crystal & space group & theory & result \\
\hline
Hf6Zr2N & Fm-3m & r2SCAN & G-modulus 54.1 GPa; Young's modulus E 140 GPa; Poisson ratio 0.30; crystal density 11.5 g/cc; hydrostatic bulk modulus 116 GPa; universal anisotropy index A^U 1.1 \\
SrTeSe3 & Pnma & r2SCAN+rVV10 & G-modulus 26 GPa; Young's modulus E 66 GPa \\
BiHf & Pmmn & r2SCAN+rVV10 & G-modulus 25.3 GPa; Young's modulus E 64.2 GPa; Poisson ratio 0.27; crystal density 12 g/cc; hydrostatic bulk modulus 38.3 GPa; universal anisotropy index A^U 2.6 \\
Sn2Cd2Sb3As & C2 & r2SCAN+rVV10 & G-modulus 21.1 GPa; Young's modulus E 55.1 GPa; Poisson ratio 0.31; crystal density 5.73 g/cc; hydrostatic bulk modulus 47.6 GPa; universal anisotropy index A^U 0.71 \\
Ni2BaSi2 & Cmcm & r2SCAN & G-modulus 40 GPa; Young's modulus E 102 GPa \\
Ca2VN3 & C2/c & r2SCAN+rVV10 & G-modulus 57 GPa; Young's modulus E 145 GPa \\
Al5As3S3 & Cm & r2SCAN & G-modulus 34 GPa; Young's modulus E 84 GPa \\
In4Pd5Sc & P4/mmm & r2SCAN & G-modulus 35.5 GPa; Young's modulus E 97.5 GPa; Poisson ratio 0.37; crystal density 9.82 g/cc; hydrostatic bulk modulus 130 GPa; universal anisotropy index A^U 2.0 \\
La8PtIn2 & C2/m & r2SCAN & G-modulus 15.6 GPa; Young's modulus E 41.6 GPa; Poisson ratio 0.34; crystal density 7.24 g/cc; hydrostatic bulk modulus 42.4 GPa; universal anisotropy index A^U 0.68 \\
ZrSnTe3 & Fddd & r2SCAN & G-modulus 17 GPa; Young's modulus E 42 GPa \\
SrYNi2P2 & P-3m1 & r2SCAN & G-modulus 55.5 GPa; Young's modulus E 142 GPa; Poisson ratio 0.27; crystal density 5.39 g/cc; hydrostatic bulk modulus 103 GPa; universal anisotropy index A^U 0.12 \\
TaLi6Te4I3 & R3 & r2SCAN & G-modulus 6 GPa; Young's modulus E 17 GPa \\
Zn5Au5Ca2 & Pmmm & r2SCAN & G-modulus 32.9 GPa; Young's modulus E 88.2 GPa; Poisson ratio 0.34; crystal density 10.3 g/cc; hydrostatic bulk modulus 91.4 GPa; universal anisotropy index A^U 0.14 \\
tetragonal dimolybdenum boride & I4/mcm & r2SCAN & G-modulus 159 GPa; Young's modulus E 406 GPa \\
BaSn4P6O24 & R-3 & r2SCAN & G-modulus 52.6 GPa; Young's modulus E 126 GPa; Poisson ratio 0.19; crystal density 4.13 g/cc; hydrostatic bulk modulus 63.9 GPa; universal anisotropy index A^U 0.53 \\
CuNd2Ge2O8 & Cm & r2SCAN & G-modulus 41.6 GPa; Young's modulus E 110 GPa; Poisson ratio 0.32; crystal density 6.20 g/cc; hydrostatic bulk modulus 90.8 GPa; universal anisotropy index A^U 2.6 \\
Zn5MoZr6 & Cmmm & r2SCAN & G-modulus 45.1 GPa; Young's modulus E 120 GPa; Poisson ratio 0.33; crystal density 7.27 g/cc; hydrostatic bulk modulus 119 GPa; universal anisotropy index A^U 1.1 \\
PdCoTeO6 & P-31c & r2SCAN+U & G-modulus 70.6 GPa; Young's modulus E 183 GPa; Poisson ratio 0.29; crystal density 6.45 g/cc; hydrostatic bulk modulus 137 GPa; universal anisotropy index A^U 0.75 \\
KLi3Fe(C2O4)3 & C2/c & r2SCAN+U & G-modulus 8.7 GPa; Young's modulus E 24.3 GPa; Poisson ratio 0.39; crystal density 2.24 g/cc; hydrostatic bulk modulus 38.0 GPa; universal anisotropy index A^U 0.23 \\
Sc6ZnS4 & Cmcm & r2SCAN & G-modulus 53.0 GPa; Young's modulus E 134 GPa; Poisson ratio 0.26; crystal density 3.71 g/cc; hydrostatic bulk modulus 93.7 GPa; universal anisotropy index A^U 0.46 \\
Co8Ti & I4/mmm & r2SCAN & G-modulus 86 GPa; Young's modulus E 225 GPa \\
Cu4Pd5Mn & P4/mmm & r2SCAN & G-modulus 51.4 GPa; Young's modulus E 140 GPa; Poisson ratio 0.36; crystal density 10.3 g/cc; hydrostatic bulk modulus 167 GPa; universal anisotropy index A^U 4.9 \\
NiCu2O2 & C2/c & r2SCAN+U & G-modulus 23 GPa; Young's modulus E 64 GPa \\
Ta2CrBa3O9 & C2/m & r2SCAN+U & G-modulus 80.0 GPa; Young's modulus E 202 GPa; Poisson ratio 0.26; crystal density 7.68 g/cc; hydrostatic bulk modulus 138 GPa; universal anisotropy index A^U 0.22 \\